Calculated properties

| Formula | Space group | Method | Result |
|---|---|---|---|
| monoclinic Ni2Pt8Au intermetallic | C2/m | r²SCAN | energy above the convex hull 36 meV atom⁻¹; cohesive energy (E_coh) 5.33 eV/atom; DOS at the Fermi level 0.83 per eV per atom; unrenormalized Sommerfeld coefficient γ_0 21.4 mJ/(mol K²); volumetric mass density 19.1 g/cc; formation energy E_f calculated with spin–orbit coupling (SOC) -0.033 eV/atom |
| monoclinic ScMg5 intermetallic | C2/m | r²SCAN | energy above the convex hull 23 meV atom⁻¹; cohesive energy (E_coh) 2.10 eV/atom; DOS at the Fermi level 0.52 per eV per atom; unrenormalized Sommerfeld coefficient γ_0 7.44 mJ/(mol K²); volumetric mass density 2.02 g/cc |
| Sr2Ca2Zn3Si5 | P-6m2 | r²SCAN | energy above the convex hull 34 meV atom⁻¹; cohesive energy (E_coh) 3.45 eV/atom; DOS at the Fermi level 0.21 per eV per atom; unrenormalized Sommerfeld coefficient γ_0 6.0 mJ/(mol K²); volumetric mass density 3.69 g/cc |
| tetragonal BaMgZn2Al intermetallic | I-4m2 | r²SCAN | energy above the convex hull 24 meV atom⁻¹; cohesive energy (E_coh) 2.27 eV/atom; DOS at the Fermi level 0.44 per eV per atom; unrenormalized Sommerfeld coefficient γ_0 5.20 mJ/(mol K²); volumetric mass density 4.45 g/cc |
| monoclinic yttrium nickel sulfide (Y6Ni2S) | P2_1/c | r²SCAN | energy above the convex hull 48 meV atom⁻¹; cohesive energy (E_coh) 4.75 eV/atom; DOS at the Fermi level 0.86 per eV per atom; unrenormalized Sommerfeld coefficient γ_0 18.27 mJ/(mol K²); volumetric mass density 4.97 g/cc |
| Ba2SrGa2Si2 | Immm | r²SCAN | energy above the convex hull 2 meV atom⁻¹; cohesive energy (E_coh) 3.55 eV/atom; DOS at the Fermi level 0.29 per eV per atom; unrenormalized Sommerfeld coefficient γ_0 4.76 mJ/(mol K²); volumetric mass density 4.53 g/cc |
| Ta3Nb2Au | P4/mmm | r²SCAN | energy above the convex hull 63 meV atom⁻¹; cohesive energy (E_coh) 6.73 eV/atom; DOS at the Fermi level 0.83 per eV per atom; unrenormalized Sommerfeld coefficient γ_0 11.70 mJ/(mol K²); volumetric mass density 14.34 g/cc; formation energy E_f calculated with spin–orbit coupling (SOC) -0.049 eV/atom |
| tetragonal yttrium platinum copper germanide (Y2Pt4CuGe3) | P-4m2 | r²SCAN | energy above the convex hull 20 meV atom⁻¹; cohesive energy (E_coh) 5.54 eV/atom; DOS at the Fermi level 0.47 per eV per atom; unrenormalized Sommerfeld coefficient γ_0 11.1 mJ/(mol K²); volumetric mass density 11.38 g/cc; formation energy E_f calculated with spin–orbit coupling (SOC) -0.878 eV/atom |